Simulation summary

Within DFT-r2SCAN, BaCaMg4As4 (space group Cmme) is found to have a CBM effective mass of 0.28 m_e.
Within r²SCAN+rVV10, monoclinic ReO₃F (space group #13) is found to have a CBM effective mass of 4.20 m_e.